La2RhPt7Ge (Amm2); r2SCAN; volume per atom 18.9 Å3/atom
β-CrPO4, 300 K; r2SCAN+U; lattice thermal conductivity 33 W m⁻¹ K⁻¹; lattice thermal conductivity without isotope scattering 34 W m⁻¹ K⁻¹; κL at 100 nm grain size 18 W m⁻¹ K⁻¹; phonon thermal diffusivity 13 mm²/s; isochoric volumetric heat capacity 2.52 MJ/(m³ K); heat-capacity-weighted anharmonic phonon linewidth as a percentage of frequency 0.66
Pt2CuZn(112) surface (I4/mmm), Pt2CuZn termination above Pt2CuZn; r2SCAN; WF 5.09 eV
LuBi2O4I (P4/mmm), 300 K; r2SCAN; force from third-order IFCs as % of that from second-order IFCs at classical thermal displacements 15; 4ph percentage of the scattering rate of heat-carrying modes 10; tunnelling contribution as a percentage of thermal conductivity 5
La2Ni3 (Cmce), (001) surface, ending in half a plane of Ni over La; r2SCAN; out-of-plane displacement of outer nickel atoms (positive away from the slab centre) -0.56 Å
PaPuGa6 (P-6m2); r2SCAN; volume per atom 19.3 Å3/atom
(P3N5H5Cl4)(P2O2NCl4) (P-1); r2SCAN+rVV10; per-atom electron population of the occupied H(1s) states 0.4; H 1s-band center vs. VBM (occupied states) -6.72 eV; per-atom electron population of the occupied Cl(3p) states 5.2; Cl 3p-band center vs. VBM (occupied states) -2.59 eV
RbCdCl3 (Pnma), S-for-Cl substitution (SCl), Wyckoff position 4c at (0.47, 0.25, 0.1); HSE06; ε(3+/1+) − Ev 0.81 eV; Ec − ε(3+/1+) 4.30 eV; ε(1+/0) − Ev 1.97 eV; Ec − ε(1+/0) 3.15 eV; ε(0/1-) − Ev 1.97 eV; Ec − ε(0/1-) 3.15 eV
FeRhO3 (R-3); r2SCAN+U; shear modulus μ 79 GPa; Young's modulus 213 GPa
junction between Ba0.5Sr0.5TiO3 and SrZr0.25Ti0.75O3 on a (001) NdGaO3 substrate; a dielectric-dependent hybrid + SOC (remark: this method failed a lab check: barrier for electrons); Ec(SrZr0.25Ti0.75O3) - Ec(Ba0.5Sr0.5TiO3) 0.0982 eV
Ge2ON2 (Cmc21); r2SCAN; E_hull 34 meV atom⁻¹; cohesive energy per atom 4.66 eV/atom; mass per unit volume 4.81 g/cm^3
TaMnIr2 (Pmmm), +1.5% (001) biaxial strain, out-of-plane dimension fixed; PBEsol (remark: not the ground state); DOS near EF (about ±0.4 eV) 0.832 states/eV per atom; maximum spin magnetic moment on a single atom 2.162 Bohr magnetons; strain energy 12.99 meV atom⁻¹; direction-averaged in-plane stress σip (positive for tension) 9.501 GPa